{"compound": "Pd2NbIn", "space_group": "P4/mmm", "method": "r²SCAN", "CIE 1976 lightness": 75, "CIE 1976 a* coordinate": 6, "yellowness (b*)": 3, "metric chroma C*ab": 6}
{"compound": "Al₄CaTa₂", "space_group": "I4/mmm", "method": "r²SCAN", "CIE 1976 lightness": 76, "CIE 1976 a* coordinate": -2, "yellowness (b*)": 4, "metric chroma C*ab": 5}
{"compound": "Fe₄MoSc", "space_group": "F4̄3m", "method": "r²SCAN", "CIE 1976 lightness": 82, "CIE 1976 a* coordinate": 4, "yellowness (b*)": 1, "metric chroma C*ab": 4}
{"compound": "CPZr₂", "space_group": "R3̄m", "method": "r²SCAN", "CIE 1976 lightness": 71, "CIE 1976 a* coordinate": 1, "yellowness (b*)": 0.00, "metric chroma C*ab": 1}
{"compound": "AlCTa₂", "space_group": "R3m", "method": "r²SCAN", "CIE 1976 lightness": 74, "CIE 1976 a* coordinate": 2, "yellowness (b*)": 1, "metric chroma C*ab": 2}
{"compound": "LaNiSi₂Tc", "space_group": "I4̄m2", "method": "r²SCAN", "CIE 1976 lightness": 73, "CIE 1976 a* coordinate": 6, "yellowness (b*)": 5, "metric chroma C*ab": 8}
{"compound": "Ru2Rh4Pd", "space_group": "R-3m", "method": "r²SCAN", "CIE 1976 lightness": 92, "CIE 1976 a* coordinate": -1, "yellowness (b*)": 3, "metric chroma C*ab": 3}
{"compound": "NbRuTa₃", "space_group": "C2/m", "method": "r²SCAN", "CIE 1976 lightness": 82, "CIE 1976 a* coordinate": 0.00, "yellowness (b*)": 4, "metric chroma C*ab": 4}
{"compound": "Bi₂GaIn₈", "space_group": "C2/m", "method": "r²SCAN", "CIE 1976 lightness": 92, "CIE 1976 a* coordinate": 0.00, "yellowness (b*)": 0.00, "metric chroma C*ab": 0.00}
{"compound": "Nb₃TiV₈", "space_group": "P3m1", "method": "r²SCAN", "CIE 1976 lightness": 84, "CIE 1976 a* coordinate": -2, "yellowness (b*)": 3, "metric chroma C*ab": 4}
{"compound": "Ca2AlGe2", "space_group": "C2/m", "method": "r²SCAN", "CIE 1976 lightness": 75, "CIE 1976 a* coordinate": 0.00, "yellowness (b*)": -2, "metric chroma C*ab": 2}
{"compound": "AlCCrMn", "space_group": "P3̄m1", "method": "r²SCAN", "CIE 1976 lightness": 75, "CIE 1976 a* coordinate": -1, "yellowness (b*)": 3, "metric chroma C*ab": 4}